First-principles data

1. BaAl₂O₄ (barium aluminum oxide) (P6₃/mcm): DD-RSH-CAM with spin-orbit coupling theoretical energy by which the lowest direct gap exceeds the band gap with the DD-RSH-CAM functional 0.00 eV